Computed values

Al1 Cu1 Hg2 Se4 (I$\bar{4}$) was studied in PBEsol, where its bulk modulus equals 61 GPa.
Within r²SCAN+rVV10 with HSE06 band edges, Pm-3m YbPd(111) on P63mc CdS(0001)A (remark: this method failed a lab check: a barrier's change between two metals on one substrate) is found to have an E$_c$ − E$_F$ at the interface of -0.0710 eV and an E$_F$ − E$_v$ at the interface of 2.26 eV.
Within r2SCAN, Y6GaAs2Se3 (C2/m) is found to have an unscreened intraband plasma energy of 3.09 eV, a minimum unscreened plasma energy over polarizations of 2.87 eV, a lowest plasmon excitation energy of 16.11 eV, a solar energy absorption of an opaque layer of 62 %, a light transmittance τ$_v$ of a 10 nm layer of 55 % and a bandwidth of hyperbolic dispersion of 0.00 eV.
Within r²SCAN with the coupling to phonons, N4 Zr5 (I4/m) (spin-orbit: if heavy) is found to have a γ (r2SCAN, with SOC correction if any) of 20.02 mJ/(mol K²).